Computed values

## manganese tetraboride (MnB4) in Pnnm
SevenNet-0 (machine-learned potential) results
volume of the conventional unit cell: 71.92 Å³
number of atoms in the cell: 10

## Al1 B7 P8 in Fmm2
GFN1-xTB (tight binding) results
unit cell volume (64 atoms): 1063 Å³

## O6 Ru1 Ti2 in P4_2/mnm
r²SCAN+U results
unit cell volume (Z = 2): 190.1 Å³
volume per atom: 10.56 Å³

## Ca1 Co1 Ru1 Si2 Y1 in P-4m2
r²SCAN results
unit cell volume (Z = 2): 223.2 Å³

## lanthanum hexaboride (LaB6) in Pm-3m
r²SCAN results
volume of the unit cell (Z = 1): 71.61 Å³
volume per atom: 10.23 Å³

## Cd2SSe in P3m1
PET-OMat-S+D3(BJ) (machine-learned potential) results
conventional cell volume: 107.7 Å³
number of formula units Z: 1
volume per atom: 26.93 Å³

## Bi3Te2S in P-3m1
r²SCAN+rVV10 results
cell volume V: 387.8 Å³
number of formula units Z: 2

## Cr1 Ga2 Ni1 Rh4 in P4/mmm
PBEsol results
conventional cell volume: 104.1 Å³
number of atoms in the cell: 8
volume per atom: 13.01 Å³

## Al2 As4 B1 In2 P1 in Cm
PBEsol results
cell volume: 441.1 Å³
number of formula units Z: 2

## Cr1 Ta2 in P4/nmm
r²SCAN results
cell volume V: 95.35 Å³
number of atoms in the cell: 6
volume per atom: 15.89 Å³

## wurtzite zinc monoxide in P6_3mc
r²SCAN+rVV10 results
cell volume (Z = 2): 47.00 Å³

## C1 Li1 in Immm
LDA results
cell volume V: 87.40 Å³
number of atoms in the cell: 8

## magnesium carbodiimide (MgCN2) in P6_3/mmc
r²SCAN results
volume of the conventional unit cell: 86.37 Å³
number of formula units Z: 2

## BaAu2SiSe4 in I222
HSE06 results
unit cell volume: 450.9 Å³
number of atoms in the cell: 16

## Ti2Te2S in P-3m1
rev-vdW-DF2 results
unit cell volume (5 atoms): 108.3 Å³

## In2 N3 Sc1 in P3m1
PET-MAD-S 1.6 (machine-learned potential) results
unit cell volume: 91.54 Å³
number of atoms in the cell: 6

## Ag1 Ba1 O2 in P4/mmm
r²SCAN results
volume of the unit cell (Z = 1): 67.00 Å³
volume per atom: 16.75 Å³

## full-Heusler YPd2Pb
PBE results
unit cell volume (16 atoms): 328.8 Å³

## CsGeO6Cl in P312
LDA results
conventional cell volume (9 atoms): 126.7 Å³
volume per atom: 14.07 Å³

## Ca1 Te8 Y6 in Fm-3m
r²SCAN+rVV10 results
cell volume V: 1844 Å³
number of atoms in the cell: 60

## Cu9 Li1 Pd2 in P-3m1
LDA results
unit-cell volume (12 atoms): 138.2 Å³

## Ni1 Ta3 in P4/mmm
rev-vdW-DF2 results
unit-cell volume (Z = 1): 64.76 Å³

## Cr2 Mn1 Rb2 Se6 in C2/m
r²SCAN+rVV10 results
volume of the conventional unit cell (Z = 2): 564.3 Å³

## Hg1 Mg3 Se1 Te3 in P3m1
HSE06 results
unit cell volume: 257.9 Å³
number of atoms in the cell: 8

## Co2 Ge1 La1 Sc1 Si1 in Imm2
PBEsol results
unit-cell volume: 423.7 Å³
number of formula units Z: 4

## Ba1 Mn1 Sb2 in I4/mmm
SevenNet-l3i5 (machine-learned potential) results
volume of the conventional unit cell: 496.5 Å³
number of atoms in the cell: 16

## As1 Cu1 Sn1 Te1 in R3m
HSE12+SOC results
unit cell volume (hexagonal axes): 325.6 Å³
number of formula units Z: 3

## Cu1 Ga1 Mg2 S4 in Pmn2_1
r²SCAN results
cell volume (16 atoms): 330.2 Å³

## As2 Ni1 Ti6 in P-62m
HSE06 results
unit cell volume: 137.9 Å³
number of formula units Z: 1

## Ca3 Li1 O6 Os1 in R-3c
r²SCAN+D4 results
unit cell volume (hexagonal axes, Z = 6): 790.7 Å³

## Co1 W1 in Pmma
LDA results
volume of the conventional unit cell: 49.62 Å³
number of formula units Z: 2

## Ag1 Cd1 F3 in R3c
r²SCAN+rVV10 results
conventional cell volume (hexagonal axes, Z = 6): 435.6 Å³